First-principles data

compound; symmetry; functional; result
In3Sb5O12; I-43m; r2SCAN meta-GGA; volume of the unit cell (Z = 4) 1185 Å³
W2Te3Se; P-6m2; r2SCAN+rVV10; "volume of the unit cell 291.8 Å³; number of formula units Z 2"
CuAuGe2; No. 164; DFT (PBE); "volume of the unit cell 72.04 Å³; number of formula units Z 1"
HfSn2S2Te2Se2; C2/m; rev-vdW-DF2; volume of the unit cell (Z = 2) 497.5 Å³
HgPt2Sc; No. 123; DFT (PBEsol); volume of the unit cell (4 atoms) 67.90 Å³
A15 Nb3Pt; Pm-3n; DFT (PBE); "volume of the unit cell (Z = 2) 139.3 Å³; volume per atom 17.41 Å³"
GaZn3Hf4; No. 25; r2SCAN meta-GGA; "volume of the unit cell 145.3 Å³; number of atoms in the cell 8"
Al2InB2As5; No. 160; DFT (PBEsol); "volume of the unit cell (hexagonal axes) 600.1 Å³; number of formula units Z 3"